Calculations on NbMn2Ni9 in P4/mmm, #123 with r²SCAN yield a volume of the unit cell of 138.1 Å³, a number of atoms in the cell of 12 and a volume per atom of 11.51 Å³.
Calculations on CaSc2Ni in P4/nmm, #129 with r²SCAN yield a volume of the unit cell of 186.3 Å³ and a number of formula units Z of 2.
Calculations on TlAsTe2 in R-3m, #166 with r²SCAN+rVV10 yield a volume of the unit cell (hexagonal axes, 12 atoms) of 363.0 Å³.
With optPBE-vdW, we obtain for ZrVW2N2 in Amm2 a volume of the unit cell of 156.5 Å³ and a number of atoms in the cell of 12.
With DFT-LDA, we obtain for GaAlPAs in Pmm2, #25 a volume of the unit cell (12 atoms) of 255.3 Å³.
With HSE, we obtain for BaAu2O4 in I41/a, #88 a volume of the unit cell of 428.4 Å³ and a number of atoms in the cell of 28.
With HSE, we obtain for ZnH2CdO2Cl2 in P3m1, #156 a volume of the unit cell of 115.4 Å³ and a number of formula units Z of 1.
Calculations on Rb2WBr6 in Fm-3m, #225 with r²SCAN yield a volume of the unit cell of 1162 Å³, a number of formula units Z of 4 and a volume per atom of 32.28 Å³.
Calculations on Co6GeSi2 in P-62m, #189 with GGA-PBE yield a volume of the unit cell of 104.8 Å³ and a number of atoms in the cell of 9.
With PET-OMat-S (machine-learned potential), we obtain for Zr3ScN in Cmcm, #63 a volume of the unit cell of 386.4 Å³ and a number of atoms in the cell of 20.
With OFR2, we obtain for Sc3InO in Pm-3m, #221 a volume of the unit cell of 85.85 Å³ and a number of formula units Z of 1.
With r²SCAN, we obtain for LiBH4 in I-4, #82 a volume of the unit cell of 100.9 Å³ and a number of formula units Z of 2.
With MACE-MPA-0 (machine-learned potential), we obtain for SrPdPt2O6 in Cmmm a volume of the unit cell of 254.2 Å³, a number of atoms in the cell of 20 and a volume per atom of 12.71 Å³.
With r²SCAN, we obtain for Cd4MgTe5 in R-3m, #166 a volume of the unit cell (hexagonal axes) of 834.7 Å³ and a number of formula units Z of 3.
With r²SCAN, we obtain for NaSrMnH6 in F-43m, #216 a volume of the unit cell of 405.4 Å³, a number of formula units Z of 4 and a volume per atom of 11.26 Å³.
Calculations on LiYTe2 in R-3m, #166 with GGA-PBEsol yield a volume of the unit cell (hexagonal axes) of 329.9 Å³, a number of atoms in the cell of 12 and a volume per atom of 27.49 Å³.
Calculations on Na2SbO3F in I4mm with GGA-PBEsol yield a volume of the unit cell (Z = 2) of 184.2 Å³.
With r²SCAN, we obtain for Ba2RhZn3 in Fmmm, #69 a volume of the unit cell (48 atoms) of 1288 Å³.
Calculations on Li3Ag2Cu in Amm2 with HISS yield a volume of the unit cell (12 atoms) of 190.9 Å³ and a volume per atom of 15.91 Å³.
Calculations on Hf2MoSi2 in P4/mbm, #127 with r²SCAN+SOC yield a volume of the unit cell of 165.7 Å³, a number of formula units Z of 2 and a volume per atom of 16.57 Å³.
Calculations on Ba2MnFeO6 in R-3m, #166 with r²SCAN yield a volume of the unit cell (hexagonal axes) of 771.6 Å³ and a number of atoms in the cell of 60.
With GGA-PBEsol, we obtain for Ge2Si5C5Sn2 in R3m, #160 a volume of the unit cell (hexagonal axes, 42 atoms) of 610.0 Å³ and a volume per atom of 14.52 Å³.
With HSEsol, we obtain for Rb2LiAgCl6 in I4/mmm a volume of the unit cell of 518.6 Å³, a number of formula units Z of 2 and a volume per atom of 25.93 Å³.
With GGA-PBEsol, we obtain for BaMoAsPO8 in Cm, #8 a volume of the unit cell (24 atoms) of 349.9 Å³.